We ran r2SCAN meta-GGA on Ti8C3N3S2 (#164) and found that its electrons per atom (filled shells, Ti 3d) is 2.7, its band centre from the Fermi level (filled shells, Ti 3d) is -3.52 eV, its electrons per atom (filled shells, C 2p) is 3.3, its band centre from the Fermi level (filled shells, C 2p) is -3.67 eV, its electrons per atom (filled shells, N 2p) is 4.2 and its band centre from the Fermi level (filled shells, N 2p) is -5.46 eV.

When C15 Laves phase Mg2Ce (#227) is calculated with r2SCAN meta-GGA, the electrons per atom (filled shells, Ce 5d) is 2.7, the band centre from the Fermi level (filled shells, Ce 5d) is -1.12 eV, the electrons per atom (filled shells, Ce 4f) is 1.2 and the band centre from the Fermi level (filled shells, Ce 4f) is -0.52 eV.

We ran r2SCAN meta-GGA on Al2Zn2Ba3 (#57) and found that its electrons per atom (filled shells, Ba 5p) is 6.0, its band centre from the Fermi level (filled shells, Ba 5p) is -14.09 eV, its electrons per atom (filled shells, Zn 3d) is 10, its band centre from the Fermi level (filled shells, Zn 3d) is -7.33 eV, its electrons per atom (filled shells, Al 3p) is 3.4 and its band centre from the Fermi level (filled shells, Al 3p) is -1.37 eV.

When CuFeCaC (#129) is calculated with r2SCAN meta-GGA, the electrons per atom (filled shells, Fe 3d) is 6.8, the band centre from the Fermi level (filled shells, Fe 3d) is -2.54 eV, the electrons per atom (filled shells, Cu 3d) is 9.8, the band centre from the Fermi level (filled shells, Cu 3d) is -2.92 eV, the electrons per atom (filled shells, C 2p) is 3.5 and the band centre from the Fermi level (filled shells, C 2p) is -4.52 eV.

We ran r2SCAN meta-GGA on Hg7P6Br4 (#14) and found that its electrons per atom (filled shells, Hg 5d) is 9.9, its band centre from the valence band top (filled shells, Hg 5d) is -6.49 eV, its electrons per atom (filled shells, P 3p) is 3.8, its electrons per atom (filled shells, Br 4p) is 5.7 and its band centre from the valence band top (filled shells, Br 4p) is -1.55 eV.

When PtTe5 (#65) is calculated with r²SCAN+rVV10, the electrons per atom (filled shells, Pt 5d) is 8.9, the band centre from the Fermi level (filled shells, Pt 5d) is -3.64 eV, the electrons per atom (filled shells, Te 5s) is 1.9, the band centre from the Fermi level (filled shells, Te 5s) is -11.64 eV, the electrons per atom (filled shells, Te 5p) is 4.0 and the band centre from the Fermi level (filled shells, Te 5p) is -3.51 eV.

When VTi4O8 (#1) is calculated with r²SCAN+U, the electrons per atom (filled shells, Ti 3d) is 2.1, the band centre from the valence band top (filled shells, Ti 3d) is -4.53 eV, the electrons per atom (filled shells, V 3d) is 3.4, the band centre from the valence band top (filled shells, V 3d) is -1.83 eV, the electrons per atom (filled shells, O 2p) is 4.9 and the band centre from the valence band top (filled shells, O 2p) is -5.10 eV.

When PdHgP2O7 (#15) is calculated with r2SCAN meta-GGA, the electrons per atom (filled shells, O 2p) is 5.0 and the band centre from the valence band top (filled shells, O 2p) is -4.35 eV.

When IrZrYO6 (#163) is calculated with r2SCAN meta-GGA, the electrons per atom (filled shells, Y 4d) is 1.1, the band centre from the valence band top (filled shells, Y 4d) is -4.02 eV, the electrons per atom (filled shells, Zr 4d) is 1.7, the band centre from the valence band top (filled shells, Zr 4d) is -4.41 eV, the electrons per atom (filled shells, Ir 5d) is 6.3 and the band centre from the valence band top (filled shells, Ir 5d) is -4.50 eV.

When Mn24Ti5 (#217) is calculated with r2SCAN meta-GGA, the electrons per atom (filled shells, Ti 3d) is 3.0, the band centre from the Fermi level (filled shells, Ti 3d) is -1.59 eV, the electrons per atom (filled shells, Mn 3d) is 5.7 and the band centre from the Fermi level (filled shells, Mn 3d) is -2.96 eV.

When CuAu2Zn6 (Immm) is calculated with r2SCAN meta-GGA, the electrons per atom (filled shells, Cu 3d) is 9.8, the band centre from the Fermi level (filled shells, Cu 3d) is -3.22 eV, the electrons per atom (filled shells, Au 5d) is 9.8, the band centre from the Fermi level (filled shells, Au 5d) is -5.01 eV, the electrons per atom (filled shells, Zn 3d) is 10 and the band centre from the Fermi level (filled shells, Zn 3d) is -7.53 eV.

We ran r2SCAN meta-GGA on Sn2Co3S2 (#166) and found that its electrons per atom (filled shells, Co 3d) is 8.0, its band centre from the Fermi level (filled shells, Co 3d) is -1.93 eV, its electrons per atom (filled shells, Sn 5s) is 1.5, its band centre from the Fermi level (filled shells, Sn 5s) is -7.73 eV, its electrons per atom (filled shells, Sn 5p) is 2.5 and its band centre from the Fermi level (filled shells, Sn 5p) is -3.89 eV.

When RbReH2Cl8 (P-1) is calculated with r²SCAN+rVV10, the electrons per atom (filled shells, Cl 3p) is 5.3 and the band centre from the valence band top (filled shells, Cl 3p) is -2.81 eV.

When Ga11ZnHf4 (#99) is calculated with r2SCAN meta-GGA, the electrons per atom (filled shells, Ga 4p) is 2.1 and the band centre from the Fermi level (filled shells, Ga 4p) is -4.07 eV.

We ran r2SCAN meta-GGA on BaIrAuGa2 (P4/mmm) and found that its electrons per atom (filled shells, Ba 5p) is 5.9, its band centre from the Fermi level (filled shells, Ba 5p) is -14.44 eV, its electrons per atom (filled shells, Ir 5d) is 8.1, its band centre from the Fermi level (filled shells, Ir 5d) is -3.33 eV, its electrons per atom (filled shells, Au 5d) is 9.8 and its band centre from the Fermi level (filled shells, Au 5d) is -4.37 eV.

When GaRuCoNb (#216) is calculated with r2SCAN meta-GGA, the electrons per atom (filled shells, Nb 4d) is 4.1, the band centre from the Fermi level (filled shells, Nb 4d) is -3.24 eV, the electrons per atom (filled shells, Co 3d) is 7.8, the band centre from the Fermi level (filled shells, Co 3d) is -2.44 eV, the electrons per atom (filled shells, Ru 4d) is 7.4 and the band centre from the Fermi level (filled shells, Ru 4d) is -2.84 eV.

We ran r²SCAN+rVV10 on RbKOHBr (#11) and found that its electrons per atom (filled shells, H 1s) is 0.3, its band centre from the valence band top (filled shells, H 1s) is -3.85 eV, its electrons per atom (filled shells, Br 4p) is 5.8 and its band centre from the valence band top (filled shells, Br 4p) is -1.30 eV.

When Pd4SrP6 (#15) is calculated with r2SCAN meta-GGA, the electrons per atom (filled shells, Pd 4d) is 9.1, the band centre from the valence band top (filled shells, Pd 4d) is -3.90 eV, the electrons per atom (filled shells, P 3p) is 3.6 and the band centre from the valence band top (filled shells, P 3p) is -3.79 eV.

We ran r²SCAN+U on Nb3PuK2O12 (#166) and found that its electrons per atom (filled shells, K 3p) is 6.0, its band centre from the valence band top (filled shells, K 3p) is -12.29 eV, its electrons per atom (filled shells, Pu 6d) is 1.6, its band centre from the valence band top (filled shells, Pu 6d) is -3.52 eV, its electrons per atom (filled shells, Pu 5f) is 4.7 and its band centre from the valence band top (filled shells, Pu 5f) is -2.14 eV.

We ran r2SCAN meta-GGA on Pb2Sb2O7 (#227) and found that its electrons per atom (filled shells, Sb 5p) is 1.1, its band centre from the Fermi level (filled shells, Sb 5p) is -7.04 eV, its electrons per atom (filled shells, O 2p) is 5.0 and its band centre from the Fermi level (filled shells, O 2p) is -4.49 eV.

We ran r2SCAN meta-GGA on In5PdZr (#123) and found that its electrons per atom (filled shells, Zr 4d) is 3.2, its band centre from the Fermi level (filled shells, Zr 4d) is -2.32 eV, its electrons per atom (filled shells, Pd 4d) is 9.3, its band centre from the Fermi level (filled shells, Pd 4d) is -3.95 eV, its electrons per atom (filled shells, In 5s) is 1.1 and its band centre from the Fermi level (filled shells, In 5s) is -6.22 eV.

We ran r2SCAN meta-GGA on ZnAgCa2 (#123) and found that its electrons per atom (filled shells, Ag 4d) is 9.9, its band centre from the Fermi level (filled shells, Ag 4d) is -4.96 eV, its electrons per atom (filled shells, Zn 3d) is 10 and its band centre from the Fermi level (filled shells, Zn 3d) is -7.20 eV.

When In3AuLa2 (#25) is calculated with r2SCAN meta-GGA, the electrons per atom (filled shells, La 5d) is 2.1, the band centre from the Fermi level (filled shells, La 5d) is -2.11 eV, the electrons per atom (filled shells, La 4f) is 0.1, the band centre from the Fermi level (filled shells, La 4f) is -1.48 eV, the electrons per atom (filled shells, Au 5d) is 9.6 and the band centre from the Fermi level (filled shells, Au 5d) is -4.80 eV.

When Y5Cu4Zn (P4/mmm) is calculated with r2SCAN meta-GGA, the electrons per atom (filled shells, Y 4d) is 2.3, the band centre from the Fermi level (filled shells, Y 4d) is -1.95 eV, the electrons per atom (filled shells, Cu 3d) is 9.7, the band centre from the Fermi level (filled shells, Cu 3d) is -3.15 eV, the electrons per atom (filled shells, Zn 3d) is 9.9 and the band centre from the Fermi level (filled shells, Zn 3d) is -7.31 eV.

We ran r²SCAN+rVV10 on AcBr2F (R3m) and found that its electrons per atom (filled shells, F 2p) is 5.4 and its band centre from the valence band top (filled shells, F 2p) is -4.20 eV.

When RaMnSbF (P4/nmm) is calculated with r²SCAN+rVV10, the electrons per atom (filled shells, Mn 3d) is 5.5, the band centre from the valence band top (filled shells, Mn 3d) is -3.11 eV, the electrons per atom (filled shells, Sb 5s) is 1.8, the band centre from the valence band top (filled shells, Sb 5s) is -8.95 eV, the electrons per atom (filled shells, Sb 5p) is 4.6 and the band centre from the valence band top (filled shells, Sb 5p) is -1.99 eV.

When Sr2Pd3Bi (R-3m) is calculated with r2SCAN meta-GGA, the electrons per atom (filled shells, Pd 4d) is 9.5, the band centre from the Fermi level (filled shells, Pd 4d) is -2.75 eV, the electrons per atom (filled shells, Bi 6s) is 1.8, the band centre from the Fermi level (filled shells, Bi 6s) is -11.41 eV, the electrons per atom (filled shells, Bi 6p) is 3.8 and the band centre from the Fermi level (filled shells, Bi 6p) is -3.35 eV.

We ran r2SCAN meta-GGA on full-Heusler SnTiFe2 and found that its electrons per atom (filled shells, Fe 3d) is 6.9, its band centre from the Fermi level (filled shells, Fe 3d) is -1.97 eV, its electrons per atom (filled shells, Ti 3d) is 3.0, its band centre from the Fermi level (filled shells, Ti 3d) is -1.65 eV, its electrons per atom (filled shells, Sn 5s) is 1.3 and its band centre from the Fermi level (filled shells, Sn 5s) is -8.69 eV.

We ran r²SCAN+rVV10 on K4NaAuP2 (P63/mmc) and found that its electrons per atom (filled shells, K 3p) is 6.0, its band centre from the valence band top (filled shells, K 3p) is -14.76 eV, its electrons per atom (filled shells, Au 5d) is 9.7, its band centre from the valence band top (filled shells, Au 5d) is -4.22 eV, its electrons per atom (filled shells, P 3p) is 4.6 and its band centre from the valence band top (filled shells, P 3p) is -1.20 eV.

When Tm4Na5Si4O16F (#82) is calculated with r2SCAN meta-GGA, the electrons per atom (filled shells, F 2p) is 5.6 and the band centre from the valence band top (filled shells, F 2p) is -3.31 eV.

When AlPt4Eu2Si3 (#115) is calculated with r2SCAN meta-GGA, the electrons per atom (filled shells, Eu 5d) is 1.9, the band centre from the Fermi level (filled shells, Eu 5d) is -3.43 eV, the electrons per atom (filled shells, Eu 4f) is 6.7, the band centre from the Fermi level (filled shells, Eu 4f) is -0.32 eV, the electrons per atom (filled shells, Pt 5d) is 9.0 and the band centre from the Fermi level (filled shells, Pt 5d) is -4.16 eV.

When MgTiIrIn (P4mm) is calculated with r2SCAN meta-GGA, the electrons per atom (filled shells, Ti 3d) is 2.9, the band centre from the Fermi level (filled shells, Ti 3d) is -2.39 eV, the electrons per atom (filled shells, Ir 5d) is 8.2, the band centre from the Fermi level (filled shells, Ir 5d) is -3.42 eV, the electrons per atom (filled shells, In 5s) is 1.2 and the band centre from the Fermi level (filled shells, In 5s) is -6.13 eV.